GGA-PBE gives TlRbSn2I6 (P4/mmm, #123) a conventional cell volume (10 atoms) of 489.0 Å³.

GGA-PBE gives Co7Pt (P-6m2, #187) a conventional cell volume (Z = 1) of 92.64 Å³.

GGA-PBEsol predicts that BaAg2AlSe4 (I-42m, #121) has a conventional cell volume (16 atoms) of 399.9 Å³.

r2SCAN meta-GGA gives Cs2Te3 (Cmc21) a conventional cell volume of 941.2 Å³, a number of formula units Z of 4 and a volume per atom of 47.06 Å³.

PET-MAD-S 1.6 (machine-learned potential) predicts that ZnTiF6 (Fm-3m, #225) has a conventional cell volume of 466.1 Å³ and a number of formula units Z of 4.

r2SCAN meta-GGA predicts that Ca2CuFeO3S (P4/nmm, #129) has a conventional cell volume (16 atoms) of 216.0 Å³ and a volume per atom of 13.50 Å³.

MACE-MPA-0 (machine-learned potential) predicts that TiFe6Ge6 (Immm) has a conventional cell volume of 350.9 Å³ and a number of atoms in the cell of 26.

PET-OMat-S (machine-learned potential) predicts that VPt4 (I4/m) has a conventional cell volume of 150.5 Å³, a number of formula units Z of 2 and a volume per atom of 15.05 Å³.

Stillinger-Weber (force field) gives ZnCdSeTe (Cm) a conventional cell volume of 672.5 Å³ and a number of formula units Z of 6.

r²SCAN+D3(BJ) predicts that InAl2PAs2 (I-4m2, #119) has a conventional cell volume (12 atoms) of 281.0 Å³.

GGA-PBE predicts that bcc Ta has a conventional cell volume (2 atoms) of 36.50 Å³ and a volume per atom of 18.25 Å³.

r2SCAN meta-GGA predicts that Re2WNi12 (I4/m, #87) has a conventional cell volume (Z = 2) of 336.7 Å³.

MACE-MPA-0 (machine-learned potential) predicts that LiFeNbO4 (Imma, #74) has a conventional cell volume (28 atoms) of 342.9 Å³.

GGA-PBEsol predicts that wurtzite GaN (P63mc, #186) has a conventional cell volume (4 atoms) of 45.53 Å³.

SevenNet-l3i5 (machine-learned potential) gives fcc Fe a conventional cell volume of 42.64 Å³ and a number of atoms in the cell of 4.

r2SCAN meta-GGA gives MgIrIn5 (P4/mmm) a conventional cell volume of 159.0 Å³, a number of atoms in the cell of 7 and a volume per atom of 22.72 Å³.